Computed values

crystal & space group & method & remark & result \\
\hline
SnSrSO₆ & P312 & DFT (r2SCAN) & without LO-TO splitting & highest Γ-point phonon frequency 748 cm-1 \\
chromium niobate (CrNbO₄) & I4₁md & hybrid DFT (HSE06) & - & maximum magnitude of the atomic-sphere moment μ(Cr) 2.44 μB \\
CoTbSi & P4/nmm & DFT (r2SCAN) & - & Drude plasma frequency 2.27 eV; RMS Fermi velocity 2.93 ×10⁵ m/s; interconnect figure of merit ρλ 31.6 ×10⁻¹⁶ Ω m²; min. plasma freq. 1.71 eV; largest principal value of ωp 2.50 eV; ρλ product along the best axis 26.5 ×10⁻¹⁶ Ω m² \\
CrMnNaCl₆ & P3̄1c & r²SCAN with spin–orbit coupling & - & μ₀M_spin 0.44 T \\
Al₃Y₅La & P6̄2m & DFT (r2SCAN) & - & net spin moment 0.21 μB/atom \\
Co4Ga & I4/m & DFT (r2SCAN) & - & shear modulus μ 69 GPa; Young modulus 184 GPa \\
Sr₃BaSbAsO & I4mm & derived from diffusion Monte Carlo on cohesion (with LDA's fixed nodes) and from the RPA on formation and cohesion (on r²SCAN's orbitals) & - & RPA underestimation of the cohesive energy 0.08 eV/atom \\
Y₃Sb₂As & I4/mmm & r²SCAN+rVV10 & metallic, and in good metals electrons carry most of the heat & K/μ 1.55; vl 4.73 km s⁻¹; shear-wave speed cs 2.79 km s⁻¹; average acoustic velocity 3.09 km s⁻¹; θ_Debye 303 K; glass limit of κ_lat 0.62 W/m·K \\
Al₃GaAu₄Y₂ & P4̄m2 & DFT (r2SCAN) & - & mean Y Bader volume 16.5 Å3; mean Au Bader volume 30.3 Å3; mean Ga Bader volume 15.8 Å3; mean Al Bader volume 8.3 Å3 \\
Li3ScIn2O6 & C2/m & DFT (r2SCAN) & - & energy above the hull (EAH) 49 meV/atom; cohesive energy of the solid 4.88 eV/atom; density ρ 5.09 g/cc \\
CrLiGe₂O₆ & C2/c & r²SCAN+U & - & mean Li Bader volume 3.5 Å3; mean Cr Bader volume 7.8 Å3; mean Ge Bader volume 7.4 Å3; mean O Bader volume 14.2 Å3 \\
Sc2CuAu & Fm-3m & DFT (r2SCAN) & - & shear modulus μ 43.6 GPa; Young modulus 115 GPa; Poisson's coefficient ν 0.32; density ρ 7.97 g/cc; bulk modulus under hydrostatic loading 108 GPa; Ranganathan–Ostoja-Starzewski anisotropy index 0.41 \\